DFT results

Ag2Al2S3Te (space group C2) | r²SCAN | conduction-band effective mass: 0.24 m_e
CsInSe2 (space group C2/c) | PBEsol (remark: doubtful: two programs disagree under PBEsol) | conduction-band effective mass: 0.26 m_e